Simulation summary

Crystal, Space group, Method, Result
cubic MgPtCd4, No. 216, r²SCAN, unit cell volume 470.6 Å³; number of formula units Z 4; volume per atom 19.61 Å³
CuNbAl2, P4/mmm, LAK, unit cell volume 60.68 Å³; number of atoms in the cell 4
orthorhombic BaMnN3, No. 63, SevenNet-l3i5 (machine-learned potential), unit cell volume (20 atoms) 313.1 Å³; volume per atom 15.66 Å³
hexagonal MoP, No. 187, LDA, unit cell volume 27.83 Å³; number of atoms in the cell 2
rhombohedral SrPt2Zn, No. 166, r²SCAN, unit cell volume (hexagonal axes) 683.6 Å³; number of formula units Z 9
YSc2AlN4, Pmmm, GGA-PBEsol, unit cell volume (Z = 1) 90.68 Å³; volume per atom 11.33 Å³
Sc2PtSn, P4/mmm, GGA-PBEsol, unit cell volume 79.04 Å³; number of atoms in the cell 4
monoclinic La2YbRhO6, No. 14, r²SCAN, unit cell volume 270.6 Å³; number of atoms in the cell 20; volume per atom 13.53 Å³
cubic Sc7In, No. 225, SOGGA, unit cell volume 739.9 Å³; number of atoms in the cell 32
orthorhombic FrAuS2, No. 63, r²SCAN+rVV10, unit cell volume 610.6 Å³; number of formula units Z 4; volume per atom 38.16 Å³
monoclinic ordered CsCuTe0.25Se0.75, No. 8, MACE-MPA-0 (machine-learned potential), unit cell volume (24 atoms) 938.6 Å³
Ge2SnSiN4, I-4, GGA-PBE, unit cell volume (16 atoms) 231.6 Å³
alpha-quartz-type GaAsO4, P3121, SevenNet-0+D3(BJ) (machine-learned potential), unit cell volume (Z = 3) 249.0 Å³
cubic Ba2CeNiO6, No. 225, r²SCAN+U, unit cell volume 555.6 Å³; number of formula units Z 4; volume per atom 13.89 Å³
Nb4CAs3, Pmmm, GGA-PBEsol, unit cell volume (8 atoms) 131.2 Å³; volume per atom 16.40 Å³
trigonal Sr3STe2, No. 164, GGA-PBEsol, unit cell volume (Z = 1) 195.8 Å³; volume per atom 32.63 Å³
Sr3ZrHf2O9, P4/mmm, MACE-MPA-0 (machine-learned potential), unit cell volume (15 atoms) 215.9 Å³; volume per atom 14.39 Å³
orthorhombic CuCrGeS4, No. 74, r²SCAN, unit cell volume 488.9 Å³; number of atoms in the cell 28
orthorhombic ordered In0.5Al0.5P0.5As0.5, No. 25, r²SCAN, unit cell volume (8 atoms) 193.7 Å³
tetragonal Ba4I3ClF4, No. 99, r²SCAN, unit cell volume (Z = 1) 340.3 Å³
rhombohedral PbAl2ZrO6, No. 155, GGA-PBEsol, unit cell volume (hexagonal axes) 312.5 Å³; number of formula units Z 3; volume per atom 10.42 Å³
pyrochlore Tl2Mn2O7, -, HSE06, unit cell volume 957.4 Å³; number of atoms in the cell 88
monoclinic MnVF6, No. 14, r²SCAN, unit cell volume 212.2 Å³; number of formula units Z 2
HfTaW2C4, P-1, PET-OMAD-S (machine-learned potential), unit cell volume 86.83 Å³; number of atoms in the cell 8